an independent-particle absorption spectrum with spin-orbit coupling (PBE, with HSE06's shift) run on half-Heusler BiRhZr, gap: HSE06, wavelength: 589, thickness: 500 finished: calculated optical absorption edge minus bandgap (with SOC) = 0.51 eV, polarization anisotropy of the absorption onset with spin-orbit coupling = 0.00 eV, absorption coefficient α at λ = 589 nm (SOC included) = 9.18 per μm, maximum theoretical photovoltaic efficiency of a 500 nm thick absorber layer including spin-orbit coupling = 17.6 %, SOC-included refractive index at a wavelength of 589 nm = 5.31, birefringence at 589 nm with SOC = 0.000